Computed values

Calculations on AlSI (space group Pmn2₁, No. 31) with rVV10 yield a conventional cell volume of 178.0 Å³ and a number of formula units Z of 2.